First-principles data

r2SCAN shifted to the HSE06 gap + spin-orbit coupling gives Be2CsSbBr8 (R-3, rhombohedral) a direct absorption onset at α = 1 μm⁻¹ of 3.24 eV, a calculated onset energy in excess of the band gap Eg of 0.03 eV, a direct absorption onset at α = 10 μm⁻¹ of 3.35 eV, an α_direct at λ = 589 nm of 0.00 per μm and an ideal PCE at 0.5 μm absorber thickness (direct transitions only) of 2.6 %.

r2SCAN+D3(BJ) predicts that a neutral missing indium atom (v_In) (site 4 of 6) in AlIn6P6As (R3m, rhombohedral) (42-atom supercell) (remark: doubtful: the moment doesn't fit the electron count, so bands are partly filled on this k-mesh) has a total spin moment per cell of 2.111 Bohr magnetons and a max. atomic spin moment ms of 0.474 Bohr magnetons.

r2SCAN+U shifted to the HSE06 gap predicts that FeNiMg30O32 (P4/mmm, tetragonal) has a n∞ of 1.73, a high-frequency dielectric constant ε∞ of 2.99, a refractive index at 589 nm of 1.75, a Δn (long-wavelength limit) of 0.000, a Δn(589 nm) of 0.000 and a νd of 55.

rVV10 predicts that a sheet of RhBr3 (C2/m) (3 layers) has an energy of cleavage of 0.33 J/m2.